First-principles data

Calculations on K3V(O2)4 in I-42m with r2SCAN yield an effective e33 along the optimum direction of 0.27 C/m2, an effective d33 along the optimum direction of 8.6 pC/N, a largest shear piezoelectric modulus d of 30.1 pC/N, a magnitude of dh of 0.0 pC/N, a maximum longitudinal piezoelectric voltage coefficient of 104 mV m/N and a max. thickness-mode k² of 1.5 %.

Calculations on NiSeS in P2₁3 (at T = 600 K) with r2SCAN yield a median MFP of heat-carrying phonons of 19 nm, a median group velocity vg of the heat carriers of 3.0 km s⁻¹ and a κ-weighted median phonon relaxation time of 5.4 ps.

Calculations on RbNaMgBr₄ in P2₁/m with r2SCAN+rVV10 yield an electron effective mass at 4° from the c axis of 0.35 m0, a me* (4° from a*) of 0.36 m0 and an electron effective mass along b of 0.37 m0.

With r2SCAN, we obtain for Li₂Si₂O₅ in Pbcn an EFG tensor eigenvalue Vzz for Li of -0.152 ×10²¹ V/m², a Li quadrupolar asymmetry parameter ηQ of 0.87, an abs(CQ) for Li of 0.147 MHz, a highest Li NQR frequency of 0.082 MHz, an EFG tensor eigenvalue Vzz for Si of -3.68 ×10²¹ V/m² and a Si quadrupolar asymmetry parameter ηQ of 0.20.

Calculations on Ca₃Ag₂Zn₄ in C2/m with r2SCAN yield an occupation n_4d per Ag atom of 9.9, a centroid of the occupied Ag 4d PDOS (EF = 0) of -5.10 eV, an occupation n_3d per Zn atom of 10 and a centroid of the occupied Zn 3d PDOS (EF = 0) of -7.41 eV.

Calculations on Pt₂Ag₃Au₃ in Immm with r2SCAN yield a calculated electronic band gap Eg with SOC included of 0.00 eV.

With r2SCAN+rVV10, we obtain for Cd₂SnO₄ in Pbam a magnetization M of 0.00 Bohr magnetons per atom.

With PBEsol, we obtain for MgZnSSe in P6₃mc (pressure: 2 GPa) a softest optical mode frequency at q = 0 (negative if unstable) of 37.26 cm^-1, an average κL at 300 K of 11.12 W/(m K), a lattice contribution to the thermal conductivity normal to the c axis at 300 K of 12.94 W/(m K), a c-axis phonon thermal conductivity κph at T = 300 K of 7.476 W/(m K) and an average lattice thermal conductivity of the isotopically pure crystal at 300 K of 11.55 W/(m K).